DFT results

We ran LDA on CsBr2 in C2/m, No. 12 and found that its lowest optical-branch frequency at the BZ center (negative for an imaginary mode) is 17.51 1/cm.
When Zn2Cd2Se2TeS in P1 is calculated with HISS, the theoretical direct gap Eg,dir is 2.251 eV and the directional harmonic mean hole mass ⟨1/mh*⟩⁻¹ is 0.309 m_0.
When the (101) surface of BaLaMn2O6 in P4/mmm (ending in half a plane of BaO over MnO2) is calculated with r2SCAN, the atom-projected moment m of the Mn atoms closest to the surface is 3.09 μB.
We ran r2SCAN+rVV10 on Pt(001) on a rock salt-type MgO(110) substrate (remark: this method failed a lab check: a work of adhesion's change between two substrates) and found that its work of interfacial separation per unit area is 2.05 J/m², its work of adhesion (lesser of the work of separation and twice the metal surface energy) is 2.05 J/m² and its wetting angle θ is 100 °. When Pt on MgO is measured, the work of adhesion is 1.51 J/m² ((100) face, solid metal particles, ultrahigh vacuum, GISAXS particle shape).
When BaIr2Zn2 in I4/mmm, No. 139 is calculated with r2SCAN, the theoretical band gap with SOC is 0.00 eV.
We ran r2SCAN+rVV10 on CdBeTe2 in Pmn2_1, No. 31 and found that its electron effective mass m* is 0.38 m_0.
We ran r2SCAN+rVV10 shifted to the HSE06 gap on Y2Se3 in C2/c, No. 15 and found that its RI at 589 nm (along b) is 2.78, its refractive index n at 6° from [100] (λ = 589 nm) is 2.81 and its principal refractive index at 589 nm (axis nearly normal to the ab plane) is 2.84.
We ran r2SCAN on RbDy(CO3)2 in C2/c (remark: 4f levels left out) and found that its theoretical direct gap Eg^dir is 5.01 eV.
When CdSnAs2 in P-4m2 (+1.2% biaxial strain in the (001) plane) is calculated with PET-OMat-S (machine-learned potential), the mean phonon thermal conductivity κph at a temperature of 300 K is 7.510 W/m·K, the lattice contribution to the thermal conductivity normal to the c axis at 300 K is 7.936 W/m·K, the κL,c(300 K) is 6.659 W/m·K and the lattice thermal conductivity (κxx + κyy + κzz)/3 at 300 K with one isotope per element is 7.673 W/m·K. When unstrained CdSnAs2 (I-42d) is measured, the thermal conductivity is 4 W/(m K) (298 K). When unstrained CdSnAs2 (chalcopyrite, I-42d) is measured, the thermal conductivity is 4 W/(m K) (300 K).
When Ti2Ge3SiF18 in P-1 (start: r²SCAN) is calculated with GW (G₀W₀@r2SCAN), the theoretical energy band gap is 7.88 eV.
When CaBrCl in P3m1, No. 156 is calculated with r2SCAN+rVV10, the mh* (ab plane) is 3.0 m_0 and the m*h,∥c is 0.79 m_0.
When Ti on Ta's site in double perovskite Ba2ScTaO6 in Fm-3m is calculated with r2SCAN with HSE06 band edges, the ZPL (e⁻ capture at q = 0) is 3.89 eV, the Franck–Condon shift for electron capture at charge 0 is 0.89 eV, the mean energy of the phonons coupled to electron capture by a center of charge 0 is 57 meV, the lower-bound estimate of the Huang–Rhys parameter S for electron trapping in charge state 0 is 15.6, the classical barrier for nonradiative electron capture in the 0 charge state is 2.53 eV and the emission peak energy for radiative electron capture in charge state 0 is 3.00 eV.
When MgTi2MnIr2Al2 in P-4m2 is calculated with r2SCAN, the incompressibility is 163 GPa.
We ran r2SCAN on Sr2NiPtAl4 in Amm2 and found that its incompressibility is 62 GPa.
When Ca4P2Te (110) in I-42d, No. 122 (terminated by half a plane of Ca, with P, Ca, Te, Ca, P, 2 Ca and P beneath) is calculated with r2SCAN+rVV10, the shift of the outer Ca atoms toward the vacuum, relative to the slab midplane is -0.16 Å.
We ran r2SCAN+rVV10 on h-BN (+3% shear deformation between [0001] and [1-100]) and found that its lowest optical-branch frequency at the BZ center (negative for an imaginary mode) is 51.65 1/cm.
When SrCa5Ag6 in P2/m is calculated with r2SCAN, the Re εr at 633 nm wavelength is -6.6 and the dielectric loss factor ε″ at 633 nm wavelength is 12.
We ran HSE06 on K2NbH6 in P-62m and found that its theoretical energy band gap is 0.86 eV.
When p-type transport in Ba2PdF6 in Cmce, No. 64 is calculated with HSE06+SOC (remark: The holes are so heavy that they may hop rather than move in bands, which the calculation assumes), the (PF/τ)_max (300 K) is 3.2 ×10¹⁰ W/(m K² s), the (PF/τ)_max (600 K) is 1.8 ×10¹⁰ W/(m K² s) and the (PF/τ)_max (900 K) is 1.3 ×10¹⁰ W/(m K² s).
We ran r2SCAN on Sc3Rh5B2 in P4/mbm, No. 127 and found that its ρ × λ (worst axis) is 27.9 ×10⁻¹⁶ Ω m².
We ran r2SCAN on Sr2Rh4InBi3 in P-4m2, No. 115 and found that its magnetic moment is 0.00 Bohr magnetons per atom.
We ran r2SCAN on SrLaZn2 in P4/mmm, No. 123 and found that its Curie–Weiss θ is 81 K.
When BaScHfAsSe3 in Pnma, No. 62 is calculated with HSE06, the theoretical direct gap Eg^dir is 0.83 eV.
When CaCu4Ga in P-6m2, No. 187 is calculated with r2SCAN, the average Bader volume of Ca is 13.4 Å³, the average Bader volume of Cu is 15.5 Å³ and the average Bader volume of Ga is 16.4 Å³.